{"compound": "Ni4ZnO8", "space_group": "R-3m", "method": "r2SCAN meta-GGA", "lattice constant a [Å]": 5.654, "lattice constant c [Å]": 14.78, "density [g/cm³]": 5.212, "mean distance to the nearest neighbour [Å]": 1.901}
{"compound": "BaGa2Te4", "space_group": "Cccm", "method": "r²SCAN with spin–orbit coupling", "remark": "The undoped crystal's own electrons and holes change the coefficient by 10 μV/K or more up to 10¹⁸ per cm³ at 600 K and up to 10¹⁹ at 900 K, and the second set's often at heavier doping and lower temperature too. Those values, of which some even have their sign reversed, hang on the gap, and on giving electrons and holes the same relaxation time. r2SCAN usually makes a gap too narrow. HSE06 gives these bands a gap of 0.95 eV", "undoped Seebeck coefficient (a, 300 K) [μV/K]": -419, "undoped Seebeck coefficient (a, 600 K) [μV/K]": -207, "undoped Seebeck coefficient (a, 900 K) [μV/K]": -141, "undoped Seebeck coefficient (b, 300 K) [μV/K]": -611, "undoped Seebeck coefficient (b, 600 K) [μV/K]": -309, "undoped Seebeck coefficient (b, 900 K) [μV/K]": -215}
{"compound": "Al₅CuPtLa", "space_group": "No. 44", "method": "r2SCAN meta-GGA", "electrons per atom (filled shells, La 5d)": 2.2, "band centre from the Fermi level (filled shells, La 5d) [eV]": -2.53, "electrons per atom (filled shells, La 4f)": 0.2, "band centre from the Fermi level (filled shells, La 4f) [eV]": -1.64, "electrons per atom (filled shells, Pt 5d)": 9.0, "band centre from the Fermi level (filled shells, Pt 5d) [eV]": -4.67}
{"compound": "Pb5S2I6", "space_group": "C2/m", "method": "r2SCAN meta-GGA", "formation energy [eV per atom]": -0.7}
{"compound": "Cd6S5Se", "space_group": "Pmm2", "method": "TASK", "hole mass (harmonic mean over directions) [m_e]": 0.502}
{"compound": "Cs2AgIrCl6", "space_group": "Fm-3m", "method": "r²SCAN+rVV10", "volume [Å³ per atom]": 26}
{"compound": "Ce₂LiBr₆", "space_group": "No. 12", "method": "r²SCAN+rVV10", "field gradient Vzz (Li) [×10²¹ V/m²]": 0.25, "field gradient's asymmetry (Li)": 0.57, "quadrupole coupling size (Li) [MHz]": 0.242, "highest NQR line (Li) [MHz]": 0.128}
{"compound": "PdBr₂", "space_group": "No. 15", "method": "r²SCAN+rVV10", "rms displacement at 298 K (Pd, a) [Å]": 0.146, "rms displacement at 298 K (Pd, b) [Å]": 0.165, "rms displacement at 298 K (Pd, c) [Å]": 0.125, "rms displacement at 298 K (Br, a) [Å]": 0.153, "rms displacement at 298 K (Br, b) [Å]": 0.189, "rms displacement at 298 K (Br, c) [Å]": 0.144}
{"compound": "SnAg₂SiTe₄", "space_group": "No. 42", "system": "holes", "method": "HSE06 with spin–orbit coupling", "Seebeck coefficient at 600 K (doping 1e+18 per cm³) [μV/K]": 601, "Seebeck coefficient at 600 K (doping 1e+19 per cm³) [μV/K]": 406, "Seebeck coefficient at 600 K (doping 1e+20 per cm³) [μV/K]": 220, "Seebeck coefficient at 600 K (doping 1e+21 per cm³) [μV/K]": 84}
{"compound": "La₃Sb", "space_group": "No. 221", "method": "r²SCAN+rVV10", "absorption of a small sphere in water (400 to 700 nm) [μm²/μm³]": 25, "absorption of a small sphere in water (700 to 1350 nm) [μm²/μm³]": 3.9}
{"compound": "GaSb", "system": "-2% (001) biaxial strain", "observed": "unstrained GaSb (cubic, F-43m): band gap = 0.7 eV (300 K)", "method": "M06-SX", "calculated smallest direct gap [eV]": 1.151, "energy relative to the unstrained cell [meV/atom]": 7.525, "mean in-plane stress, positive in tension [GPa]": -1.988}
{"compound": "GaLa₄Se₃", "space_group": "No. 221", "method": "r²SCAN+rVV10", "states at the Fermi level [per eV per atom]": 0.29}